DFT results

With r2SCAN meta-GGA, we obtain for K2AgCoF6 in Fm-3m a conventional cell volume of 579.6 Å³ and a number of atoms in the cell of 40. Calculations on Ca2Mo2NO5 in P4/mmm with DFT (PBEsol) yield a cell volume V of 119.2 Å³ and a number of atoms in the cell of 10. With r2SCAN+U, we obtain for VCl2 in C2/c a volume of the conventional unit cell (Z = 8) of 524.6 Å³ and a volume per atom of 21.86 Å³. Calculations on tetragonal CdZnSe2 in P-4m2, tetragonal with Stillinger-Weber (force field) yield a unit cell volume of 100.4 Å³ and a number of atoms in the cell of 4. With r2SCAN+U, we obtain for almandine garnet Fe3Al2Si3O12 a conventional cell volume of 1536 Å³, a number of formula units Z of 8 and a volume per atom of 9.600 Å³. Calculations on triclinic Rb4Pb2Zr3O7 in P-1, triclinic with r2SCAN meta-GGA yield a cell volume (64 atoms) of 1644 Å³. Calculations on RaBa2Cl6 in I4/mmm with r2SCAN0 yield a volume of the unit cell of 605.2 Å³ and a number of formula units Z of 2. Calculations on SnMgSe2 in P63mc with rVV10 yield a unit cell volume (Z = 2) of 234.5 Å³ and a volume per atom of 29.32 Å³.